Computed values

According to r²SCAN, rhombohedral Y3Ir8Zn [R3m, #160] has an energy above hull (E_hull) of 69 meV per atom, an atomization energy per atom of 6.53 eV atom⁻¹, a D(EF) of 0.90 per eV per atom, an unrenormalised electronic heat capacity coefficient of 25.6 mJ/(mol K²), a density of 14.85 g cm⁻³ and a ΔEf with SOC of -0.638 eV atom⁻¹. At the r²SCAN level, tetragonal Pd12Au3Sn [P4/mmm, #123] shows an energy above hull (E_hull) of 12 meV per atom, an atomization energy per atom of 4.09 eV atom⁻¹, a D(EF) of 0.94 per eV per atom, an unrenormalised electronic heat capacity coefficient of 35.4 mJ/(mol K²), a density of 13.18 g cm⁻³ and a ΔEf with SOC of -0.175 eV atom⁻¹. At the r²SCAN+rVV10 level, monoclinic GeIrSe4 [C2/m, #12] shows an energy above hull (E_hull) of 70 meV per atom, an atomization energy per atom of 4.05 eV atom⁻¹, a D(EF) of 0.78 per eV per atom, an unrenormalised electronic heat capacity coefficient of 11.04 mJ/(mol K²), a density of 7.41 g cm⁻³ and a ΔEf with SOC of -0.310 eV atom⁻¹. According to r²SCAN, monoclinic CrRh3Ir6 [P2_1/m, #11] has an energy above hull (E_hull) of 32 meV per atom, an atomization energy per atom of 6.34 eV atom⁻¹, a D(EF) of 0.90 per eV per atom, an unrenormalised electronic heat capacity coefficient of 21.3 mJ/(mol K²), a density of 18.1 g cm⁻³ and a ΔEf with SOC of -0.094 eV atom⁻¹. At the r²SCAN level, orthorhombic Y7NiS5 [Cmcm, #63] shows an energy above hull (E_hull) of 11 meV per atom, an atomization energy per atom of 5.52 eV atom⁻¹, a D(EF) of 0.47 per eV per atom, an unrenormalised electronic heat capacity coefficient of 14.3 mJ/(mol K²) and a density of 4.82 g cm⁻³. At the r²SCAN level, hexagonal LaFe3Si2 [P6_3/mmc, #194] shows an energy above hull (E_hull) of 0.0 meV per atom, an atomization energy per atom of 5.00 eV atom⁻¹, a D(EF) of 0.51 per eV per atom, an unrenormalised electronic heat capacity coefficient of 7.14 mJ/(mol K²) and a density of 6.14 g cm⁻³. According to r²SCAN, orthorhombic TaRhB2 [Pnma, #62] has an energy above hull (E_hull) of 113 meV per atom, an atomization energy per atom of 7.00 eV atom⁻¹, a D(EF) of 0.46 per eV per atom, an unrenormalised electronic heat capacity coefficient of 4.40 mJ/(mol K²), a density of 11.93 g cm⁻³ and a ΔEf with SOC of -0.555 eV atom⁻¹. According to r²SCAN, HfTiGe [P-62m] has an energy above hull (E_hull) of 0.0 meV per atom, an atomization energy per atom of 5.73 eV atom⁻¹, a D(EF) of 0.45 per eV per atom, an unrenormalised electronic heat capacity coefficient of 3.18 mJ/(mol K²), a density of 9.37 g cm⁻³ and a ΔEf with SOC of -0.751 eV atom⁻¹.